Computed values

Crystal  Space group  System  Method  Remark  Surface energy [J/m2]
Bi₄CaO₉  No. 36  (511) slab  r2SCAN  -  0.85
N₉Ta₇  No. 12  (203) slab  r2SCAN  -  1.43
AlAsO₆Sn  No. 149  (10-12) slab  r2SCAN  may be polar  1.67
In₄Se  No. 87  (100) slab  r2SCAN+rVV10  perhaps lowered by a distortion  0.35